Computed values

Calculations on Hf on the La site paired with a H interstitial in A-lanthanum oxide with HSE06 hybrid DFT (remark: a level of Hf_La–H_i(-2) may be missing) yield a pair binding energy (energy released on pairing) for Hf$_{\mathrm{La}}$′ + H$_{\mathrm{i}}$′ → (Hf$_{\mathrm{La}}$-H$_{\mathrm{i}}$)′′ of -0.04 eV.
Calculations on the thallium silver plutonium oxide Tl$_2$AgPu$_3$O$_{12}$ (C2/m) with r2SCAN meta-GGA yield an electron effective mass at 25° from c* of 1.4 m_0 and an electron effective mass along [010] of 1.6 m_0.